Calculated properties

Formula	Symmetry	Theory	Remark	Result
RhCo	Pm-3m	DFT (LDA)	not the ground state	unit cell volume 23.89 Å³; number of formula units Z 1
orthorhombic intermetallic W3TaMo2Al2	Pmm2, No. 25	DFT-PBEsol	-	unit cell volume (Z = 1) 123.0 Å³; volume per atom 15.38 Å³